First-principles data

PBE0 run on beta-gallium oxide, Zr_Ga–Li_Ga center finished: binding energy (positive if they attract) (Li_Ga(+1) + Zr_Ga(+1) → Li_Ga–Zr_Ga(+2)) = -0.17 eV, binding energy (positive if they attract) (Li_Ga(0) + Zr_Ga(+1) → Li_Ga–Zr_Ga(+1)) = 0.21 eV, binding energy (positive if they attract) (Li_Ga(-1) + Zr_Ga(+1) → Li_Ga–Zr_Ga(0)) = 0.77 eV, binding energy (positive if they attract) (Li_Ga(-2) + Zr_Ga(+1) → Li_Ga–Zr_Ga(-1)) = 1.19 eV